Crystal & Symmetry & Method & Result \\
\hline
Eu2Cu(SO4)2(TeO3)2 & P-1 & r²SCAN & magnetisation 0.52 T; spin polarisation at Fermi level 100 % \\
Cs2Cu3PdF12 & No. 166 & r²SCAN & magnetisation 0.041 T \\
La5ScMg6 & No. 65 & r²SCAN & magnetisation 0.005 T; spin polarisation at Fermi level 3 % \\
NaPuSn2Br8 & No. 2 & r²SCAN+rVV10 & magnetisation 0.14 T \\
Mg3MnCo8 & No. 160 & r²SCAN & magnetisation 1.29 T; spin polarisation at Fermi level -58 % \\
La3Cu3Si & No. 12 & r²SCAN & magnetisation 0.030 T; spin polarisation at Fermi level -11 % \\
V2Ir3Pt & No. 65 & r²SCAN & magnetisation 0.20 T; spin polarisation at Fermi level 41 % \\
Y2MnGa6 & No. 225 & r²SCAN & magnetisation 0.18 T; spin polarisation at Fermi level 1 % \\
CsLaNiBr6 & No. 149 & r²SCAN+U+rVV10 & magnetisation 0.066 T \\
Nb6AlSn & Pm-3 & r²SCAN & magnetisation 0.11 T; spin polarisation at Fermi level 6 % \\
LaMg2Ni9 & No. 166 & r²SCAN & magnetisation 0.23 T; spin polarisation at Fermi level -50 % \\
Ba2CeAg5S6 & C2/m & r²SCAN & magnetisation 0.035 T \\
La2Y3Pt2 & C2/m & r²SCAN & magnetisation 0.068 T; spin polarisation at Fermi level 29 % \\
Ni4Zn9 & No. 217 & r²SCAN & magnetisation 0.039 T; spin polarisation at Fermi level -13 % \\
C34H30N2NiO12 & No. 2 & r²SCAN+rVV10 & magnetisation 0.031 T \\
CsNi(CO3)2 & C2/c & r²SCAN+U & magnetisation 0.086 T; spin polarisation at Fermi level 100 % \\
SrCa2 & No. 129 & r²SCAN & magnetisation 0.032 T; spin polarisation at Fermi level -20 % \\
Co2NiSi & No. 225 & r²SCAN & magnetisation 0.90 T; spin polarisation at Fermi level -65 % \\
Fe2Ni & No. 63 & r²SCAN & magnetisation 2.20 T; spin polarisation at Fermi level -63 % \\
CaNi3 & No. 166 & r²SCAN & magnetisation 0.22 T; spin polarisation at Fermi level -53 % \\
C15H15CuN2O6P & No. 2 & r²SCAN+rVV10 & magnetisation 0.031 T \\
Ni4Rh5 & No. 139 & r²SCAN & magnetisation 0.79 T; spin polarisation at Fermi level -9 % \\
Pd6AgAu & No. 123 & r²SCAN & magnetisation 0.090 T; spin polarisation at Fermi level -15 % \\
Ba3FeSn2O9 & No. 164 & r²SCAN+U & magnetisation 0.23 T; spin polarisation at Fermi level 97 % \\